Sr2PrCu2GaO7 (space group #46) / r2SCAN shifted to the HSE06 gap / refractive index at long wavelengths 2.13 / electronic permittivity 4.52 / refractive index at 589 nm 2.26 / birefringence at long wavelengths 0.305 / birefringence at 589 nm 0.437 / Abbe number 9.1
NaTlGeF6 (space group #149) / r2SCAN shifted to the HSE06 gap / refractive index at long wavelengths 1.49 / electronic permittivity 2.21 / refractive index at 589 nm 1.50 / birefringence at long wavelengths 0.002 / birefringence at 589 nm 0.002 / Abbe number 46
CsAgMnTe2 (space group Cmme) / r2SCAN+rVV10 shifted to the HSE06 gap / refractive index at long wavelengths 2.41 / electronic permittivity 5.82 / refractive index at 589 nm 2.62 / birefringence at long wavelengths 0.047 / birefringence at 589 nm 0.100 / Abbe number 7.6
Rb3ScCl6 (space group #225) / r2SCAN+rVV10 shifted to the HSE06 gap / refractive index at long wavelengths 1.61 / electronic permittivity 2.59 / refractive index at 589 nm 1.63 / Abbe number 39 / onset of direct absorption at 1 per μm 5.97 eV / calculated onset above band gap 0.22 eV
AgMn2PaO6 (space group #146) / r2SCAN+U shifted to the HSE06 gap / refractive index at long wavelengths 2.71 / electronic permittivity 7.33 / refractive index at 589 nm 3.34 / birefringence at long wavelengths 0.145 / birefringence at 589 nm 0.502 / onset of direct absorption at 1 per μm 1.90 eV
NbRhGe (space group #216) / r2SCAN shifted to the HSE06 gap / refractive index at long wavelengths 4.30 / electronic permittivity 18.5 / refractive index at 589 nm 5.60 / onset of direct absorption at 1 per μm 1.71 eV / calculated onset above band gap 0.37 eV / onset of direct absorption at 10 per μm 2.09 eV
Gd2H2I3Cl (space group #156) / r2SCAN+rVV10 shifted to the HSE06 gap / refractive index at long wavelengths 2.16 / electronic permittivity 4.65 / refractive index at 589 nm 2.22 / birefringence at long wavelengths 0.039 / birefringence at 589 nm 0.047 / Abbe number 25
bismuth diselenide (BiSe2) (space group #12) / r2SCAN+rVV10 shifted to the HSE06 gap / refractive index at long wavelengths 3.53 / electronic permittivity 12.5 / refractive index at 589 nm 4.36 / birefringence at long wavelengths 0.382 / birefringence at 589 nm 0.470 / onset of direct absorption at 1 per μm 1.18 eV